{"compound": "YIrZn", "space_group": "Cmcm", "method": "DFT-r2SCAN", "bulk elastic modulus [GPa]": 126}
{"compound": "H3Br2I", "space_group": "Cmc2_1", "method": "r2SCAN+rVV10", "avg. Bader vol. (H) [Å³]": 6.1, "avg. Bader vol. (I) [Å³]": 46.0, "avg. Bader vol. (Br) [Å³]": 39.5}
{"compound": "monoclinic As2Se3", "method": "r2SCAN+rVV10", "√⟨u²⟩ per Cartesian component for As at 0 K [angstrom]": 0.046, "√⟨u²⟩ per Cartesian component for Se at 0 K [angstrom]": 0.049}
{"compound": "ZnCaH4", "space_group": "Cmcm", "method": "DFT-r2SCAN", "closest Zn–H contact distance [angstrom]": 1.62, "closest Ca–H contact distance [angstrom]": 2.25}